Computed values

Calculations on HfCaSb in P4/nmm, tetragonal with PET-OMAD-S (machine-learned potential) yield a cell volume (6 atoms) of 152.2 Å³. Calculations on Ge3N4 in I-43d, cubic with HSE06 yield a cell volume (28 atoms) of 314.2 Å³. With r²SCAN, we obtain for Pb2AsP in Amm2, orthorhombic a cell volume of 635.9 Å³ and a number of formula units Z of 6. With PBE, we obtain for Ga3Sc4BN8 in Pm, monoclinic a cell volume of 198.5 Å³ and a number of atoms in the cell of 16. Calculations on Al2GaInO6 in R3, rhombohedral with WC yield a cell volume (hexagonal axes, 30 atoms) of 297.7 Å³. Calculations on Mo3V in Immm, orthorhombic with HSE03 yield a cell volume (Z = 2) of 118.4 Å³. With r²SCAN, we obtain for CdHgTl2Cl2 in P-4m2 a cell volume of 178.0 Å³, a number of formula units Z of 1 and a volume per atom of 29.67 Å³. Calculations on Zr2TiSiO8 in I-4m2 with MACE-MPA-0 (machine-learned potential) yield a cell volume of 289.7 Å³ and a number of atoms in the cell of 24. With PBEsol, we obtain for Pt5SiP in P4/mmm a cell volume (7 atoms) of 103.1 Å³. With r²SCAN, we obtain for AgGeBi in P3m1, trigonal (remark: doubtful: the cell's symmetry or starting geometry may have kept it from a lower structure) a cell volume of 71.81 Å³, a number of atoms in the cell of 3 and a volume per atom of 23.94 Å³. Calculations on InSc6As2Te3 in C2/m, monoclinic with r²SCAN yield a cell volume of 571.2 Å³ and a number of formula units Z of 2. With N12, we obtain for Sc2PC in R-3m, rhombohedral a cell volume (hexagonal axes) of 175.1 Å³ and a number of atoms in the cell of 12. Calculations on NiTiGe half-Heusler with r²SCAN yield a cell volume (Z = 4) of 177.4 Å³ and a volume per atom of 14.78 Å³. Calculations on VZr2Hf4Sb2 in Amm2, orthorhombic with OFR2 yield a cell volume (Z = 2) of 375.6 Å³. With r²SCAN, we obtain for Zr3Co8Pt in R3m a cell volume (hexagonal axes, Z = 3) of 488.5 Å³. Calculations on Ga2Cu2Se3S in I4/mmm, tetragonal with SevenNet-0 (machine-learned potential) yield a cell volume of 291.6 Å³ and a number of formula units Z of 2. Calculations on Co3Pr2Ge5 in Ibam, orthorhombic with PBE yield a cell volume of 694.0 Å³ and a number of atoms in the cell of 40. Calculations on PtPdGe in I-4m2, tetragonal with PET-MAD-S 1.6 (machine-learned potential) yield a cell volume of 98.19 Å³ and a number of atoms in the cell of 6. Calculations on Ac3CsSb2Te2 in R-3m, rhombohedral with r2SCAN+rVV10 yield a cell volume (hexagonal axes) of 1010 Å³, a number of atoms in the cell of 24 and a volume per atom of 42.09 Å³. With PBEsol, we obtain for GaPtLi2 in F-43m, cubic a cell volume of 214.9 Å³, a number of atoms in the cell of 16 and a volume per atom of 13.43 Å³. Calculations on CuBaSF in P4/nmm, tetragonal with HSE06+D3 yield a cell volume (8 atoms) of 145.7 Å³. Calculations on YLu3As2SbBi in Pm, monoclinic with PBEsol yield a cell volume of 202.1 Å³, a number of formula units Z of 1 and a volume per atom of 25.27 Å³. Calculations on C19H16N2 in P-1, triclinic with r2SCAN+rVV10 yield a cell volume (Z = 2) of 671.9 Å³ and a volume per atom of 9.080 Å³. Calculations on Au2AgRhSc4 in R-3m, rhombohedral with r²SCAN yield a cell volume (hexagonal axes, Z = 3) of 451.0 Å³. Calculations on wurtzite MgS with r²SCAN yield a cell volume (4 atoms) of 90.72 Å³. Calculations on beta1-ZnNi with WC yield a cell volume (2 atoms) of 23.07 Å³ and a volume per atom of 11.53 Å³. With PET-OMat-S (machine-learned potential), we obtain for Al4Ni3Co in Im-3m, cubic a cell volume (16 atoms) of 191.1 Å³ and a volume per atom of 11.94 Å³. With r2SCANh, we obtain for PtCa7Ge16O40 in Pm, monoclinic a cell volume of 693.8 Å³, a number of atoms in the cell of 64 and a volume per atom of 10.84 Å³. With r2SCAN+U, we obtain for TiNiO4 in I41md, tetragonal a cell volume (24 atoms) of 230.2 Å³. With r2SCAN+rVV10, we obtain for In8BiP7 in F-43m a cell volume (64 atoms) of 1717 Å³. Calculations on Ge3Si3N8 in Pm, monoclinic with PET-OMAD-S+D3(BJ) (machine-learned potential) yield a cell volume of 157.6 Å³ and a number of atoms in the cell of 14. With r²SCAN, we obtain for AlGaLa2O6 in R-3, rhombohedral a cell volume (hexagonal axes) of 340.2 Å³ and a number of atoms in the cell of 30.